Calculations on CaTb₂S₄ [#122] with DFT-r2SCAN yield a largest principal effective mass of holes of 5.51 mₑ, a vertical energy spacing from the valence band edge to the next band below of 0.00 eV, a smallest separation ΔE_min to the next band for near-edge hole states of 0.00 eV and an abs(Ev↑ − Ev↓) of 0.00 eV.